PdCoK2F6 (space group P4/mmm) by PBEsol (remark: doubtful: a missing or small moment may come from starting with too little spin, or none; other calculations of this phase find no net moment) => total magnetization 2.60 μB per formula unit
HfCuRbSe3 (space group Cmcm) by HSE06 => net moment 0.00 μB/formula unit
CoCu2 (space group I4/mmm) by PBE (remark: another spin order may be lower) => total magnetic moment per formula unit 1.60 μB
PdNi4N (space group C2/c) by r2SCAN => magnetic moment per formula unit 0.00 μB
AcPdBi (space group P63mc) by PBEsol => magnetic moment 0.00 μB per formula unit
Ga3Cu3Ir7Hf7Li3Sb4 (space group R3) by r2SCAN => magnetic moment per formula unit 0.00 μB
Hg2Zn3Te5 (space group C2) by r2SCAN => net magnetic moment 0.00 μB per formula unit
RbNbN2 (space group R-3m) by PBE => total spin moment 0.00 μB per formula unit
Be3Li10O8 (space group P2/c) by r2SCAN => total spin moment 0.00 μB per formula unit
CdTl3F5 (space group P4/nmm) by r2SCAN+rVV10 => net magnetic moment 0.00 μB per formula unit
GaRu3 (space group P63/mmc) by LDA => magnetic moment 0.00 μB/formula unit
RhCoNiAl3 (space group Immm) by WC (remark: another spin order may be lower) => total magnetic moment per formula unit 0.55 μB
Ba2RuTaO6 (space group Fm-3m) by r2SCAN => net magnetic moment 1.0 μB/formula unit
SrCu2O2 (space group I41/amd) by r2SCAN => magnetic moment per formula unit 0.00 μB
CuSeO3 (space group P21/m) by PBEsol => magnetic moment 0.43 μB per formula unit
GeNCl (space group P4/nmm) by r2SCAN+D4 => total magnetization 0.00 μB per formula unit
iron(II) iodide (space group C2/m) by r2SCAN+U+rVV10 => magnetic moment per formula unit 0.00 μB
Fe8Rh3Pd2Ni3 (space group Amm2) by PBEsol (remark: another spin order may be lower) => net magnetic moment 25.05 μB per formula unit
NiBaGe3 (space group I4mm) by r2SCAN => magnetic moment 0.00 μB per formula unit
SnInBa (space group P3m1) by r2SCAN => total magnetic moment per formula unit 0.00 μB
Fe4WTa (space group P-3m1) by GAM (remark: another spin order may be lower) => total magnetic moment per formula unit 9.67 μB
ZrPbTl2Se4 (space group C2/c) by r2SCAN+rVV10 => total magnetization 0.00 μB per formula unit
MnCa2S3 (space group P-3m1) by LDA+U (remark: not the ground state) => total spin moment 5.00 μB per formula unit
MnKTe2 (space group I-4m2) by r2SCAN => total magnetic moment per formula unit 4.0 μB
Rb2Pt (space group Pn-3m) by r2SCAN+rVV10 => magnetic moment 0.00 μB/formula unit
NiMg4O5 (space group C2/m) by r2SCAN+U => net moment per formula unit 2.0 μB
Rb2BeTe2 (space group Ibam) by r2SCAN => total spin moment 0.00 μB per formula unit
Ni3Al3Ge4 (space group Im-3m) by r2SCAN => magnetic moment 0.00 μB per formula unit
BiHf4Y (space group Cmcm) by r2SCAN (remark: the magnetic order is undecided) => magnetic moment 0.46 μB/formula unit
CoSb3P6O24 (space group P1) by r2SCAN+U => total spin moment 4.00 μB/formula unit
BaNi2Al9 (space group P6/mmm) by r2SCAN => net moment 0.00 μB/formula unit
TiHI (space group P63/mmc) by PBEsol (remark: another spin order may be lower) => net magnetic moment 2.00 μB/formula unit